r²SCAN gives Mn5Sb2O12 in R-3 a magnetic moment of 0.00 μB/formula unit.
HSE06 gives Ca₂BiH₂ in I4/mmm, No. 139 a total spin moment of 0.00 μB per formula unit.
HSE06 gives Ba₃Hf₂TaNbO₁₂ in Cmmm, No. 65 a net magnetic moment per formula unit of 0.00 μB.
r²SCAN predicts that K2LiAlF6 in P-3m1 has a magnetic moment per formula unit of 0.00 μB.
r²SCAN+U predicts that MgNiW2O8 in P1 has a total magnetic moment of 0.00 μB per formula unit.
r²SCAN+rVV10 predicts that Na2CaPuCl8 in P2/m has a net magnetic moment of 4.00 μB per formula unit.
r²SCAN+rVV10 gives ScZrN₂ in P6₃/mmc, No. 194 a net magnetic moment of 0.00 μB/formula unit.
LDA predicts that MnCo₂Al in Fm3̄m, No. 225 has a total spin moment per formula unit of 4.00 μB.
rev-vdW-DF2 gives FeCl3 in P312 (remark: other calculations of this phase find no net moment) a total magnetic moment of 4.99 μB/formula unit.
TASK predicts that CrPb2 in P6222 (remark: another spin order may be lower) has a total magnetic moment of 4.68 μB per formula unit.
PBEsol+SOC predicts that Mn₂FeCoAl₂ in P4mm, No. 99 (remark: another spin order may be lower) has a total spin moment of 3.65 μB/formula unit.
r²SCAN+U predicts that FeOF in Pca2₁, No. 29 has a net moment per formula unit of 0.00 μB.